Calculated properties

tetragonal Fe-Al compound Fe7Al [No. 139]; r2SCAN (remark: the crystal is unstable); energy liberated by reaction with solid Al: 0.93 eV per Al atom